Simulation summary

compound & space group & functional & result \\
\hline
hcp Nb & P63/mmc & PBEsol & unit cell volume 36.49 Å³; number of atoms in the cell 2 \\
MgTi & R-3m & r2SCAN & unit cell volume (hexagonal axes) 114.2 Å³; number of atoms in the cell 6 \\
MgCu6Zn6 & Immm & r2SCAN & unit cell volume 350.7 Å³; number of formula units Z 2 \\
Fe6Zn & Fmmm & r2SCAN & unit cell volume 336.0 Å³; number of formula units Z 4 \\
Ac3Si2S8I & C2/c & r2SCAN+rVV10 & unit cell volume (56 atoms) 1480 Å³ \\
YNi2Sn & P63/mmc & r2SCAN & unit cell volume 140.8 Å³; number of formula units Z 2 \\
Cs2NiFeO4 & P21 & r2SCAN+U & unit cell volume (Z = 4) 580.2 Å³ \\
SrPb2B3P3O15 & C2 & HSE06 & unit cell volume (Z = 2) 570.0 Å³ \\
Sr2RuIO6 & P21/c & r2SCAN & unit cell volume 292.4 Å³; number of formula units Z 2 \\
Sc3S4 & I4/mmm & r2SCAN+D3(BJ) & unit cell volume 271.1 Å³; number of formula units Z 2 \\
Nb4CN3 & P-3m1 & PBEsol & unit cell volume 86.39 Å³; number of formula units Z 1 \\
LaEr2Ga & P4/mmm & MACE-MPA-0 (machine-learned potential) & unit cell volume (4 atoms) 112.1 Å³ \\